Simulation summary

Compound	Symmetry	Theory	Result
Nb$_5$SbSe$_3$	Cm, No. 8	r2SCAN+rVV10	volume of the unit cell 347.9 Å³; number of atoms in the cell 18; volume per atom 19.33 Å³
FeMg$_5$GeO$_8$	Immm, No. 71	HSE06	volume of the unit cell 299.4 Å³; number of atoms in the cell 30
CuIr	P$\bar{6}$m2, No. 187	PBE	volume of the unit cell (Z = 1) 27.00 Å³
rhombohedral bismuth selenide	-	rev-vdW-DF2	volume of the unit cell (hexagonal axes, 15 atoms) 436.5 Å³